Simulation summary

crystal, space group, functional, result
BaCeAlS4, P2_1/m, r2SCAN+rVV10, "electrons per atom (filled shells, S 3p) 4.9; band centre from the valence band top (filled shells, S 3p) -3.05 eV"
C12H21NO, P-1, r2SCAN+rVV10, "electrons per atom (filled shells, N 2p) 3.6; band centre from the valence band top (filled shells, N 2p) -2.99 eV"
CuCr(NH3)4O4, C2/c, r2SCAN+U+rVV10, "electrons per atom (filled shells, N 2p) 4.3; band centre from the valence band top (filled shells, N 2p) -5.72 eV; electrons per atom (filled shells, H 1s) 0.4; band centre from the valence band top (filled shells, H 1s) -7.03 eV"
La6RuIn2, P-62m, r2SCAN meta-GGA, "electrons per atom (filled shells, La 5d) 2.2; band centre from the Fermi level (filled shells, La 5d) -1.35 eV; electrons per atom (filled shells, La 4f) 0.1; band centre from the Fermi level (filled shells, La 4f) -1.15 eV; electrons per atom (filled shells, Ru 4d) 7.4; band centre from the Fermi level (filled shells, Ru 4d) -2.07 eV"